Computed values

r2SCAN+rVV10 gives P6Ra3Si4 (#11) a cell volume V of 653.4 Å³ and a number of formula units Z of 2.
r2SCAN+U+rVV10 predicts that NaTiCl3 (sodium titanium chloride) (#62) has a volume of the unit cell of 436.8 Å³ and a number of atoms in the cell of 20.